Computed values

ZrMgO$_3$ (No. 161)
functional: AFQMC on cohesion (against r2SCAN)
correction by AFQMC to the cohesive energy: 0.05 eV per atom

defect chalcopyrite Al$_2$ZnTe$_4$
functional: AFQMC on cohesion (against r2SCAN+rVV10)
correction by AFQMC to the cohesive energy: -0.12 eV per atom

WSrN$_3$ (No. 1)
functional: AFQMC on cohesion (against r2SCAN)
correction by AFQMC to the cohesive energy: 0.06 eV per atom